## Ti₂Ru₃P₂ (R3m, No. 160)
DFT (PBEsol) results
volume of the unit cell (hexagonal axes): 292.0 Å³
number of atoms in the cell: 21

## BaMn₂P₂ (I4/mmm, No. 139)
DFT (r2SCAN) results
volume of the unit cell (Z = 2): 213.0 Å³